Simulation summary

* ZnInAlO4 [Cmcm, no. 63], V_O defect, Wyckoff position 8g (0.24, 0.51, 0.25), chemical potential limit giving the lowest defect formation energy: r²SCAN with HSE06 band edges (remark: further charges may be stable) ΔH_f (E_F = E_VBM + E_g/2) 1.29 eV
* Ca2BiF [P2_1/c, no. 14], Sm_Ca defect, Wyckoff 4e, fractional coordinates (0.36, 0.51, 0.22), defect formation energy minimized over allowed chemical potentials: r²SCAN+rVV10 with HSE06 band edges ΔH_f (E_F = E_VBM + E_g/2) 0.35 eV
* Ge(SO3)2 [P2_1/c, no. 14], As_Ge defect, at the allowed chemical potentials that minimize its formation energy: r²SCAN with HSE06 band edges ΔH_f (E_F = E_VBM + E_g/2) 1.54 eV
* Sr2Ge3O8 [C2/m], La on Sr's site, in the growth that favours it most: r²SCAN with HSE06 band edges ΔH_f (E_F = E_VBM + E_g/2) -0.69 eV